Simulation summary

Ca₃Cu₂Al₉ [Immm] by DFT-r2SCAN → plasma frequency 4.28 eV, rms electron group velocity at E_F 6.60 ×10⁵ m/s, ρ·λ 18.4 ×10⁻¹⁶ Ω m², lowest plasma frequency ω_p 3.58 eV, plasma frequency along the direction where it is highest 4.74 eV, best-axis ρλ 15.1 ×10⁻¹⁶ Ω m²